compound  space group  case  theory  average Te 3d5/2 binding energy (core-hole method) [eV]  span of 3d5/2 XPS binding energies over all tellurium sites [eV]
In₂Tl₂Te₃  R3̄m, #166  element: Te  r2SCAN, with a core hole  572.77  1.55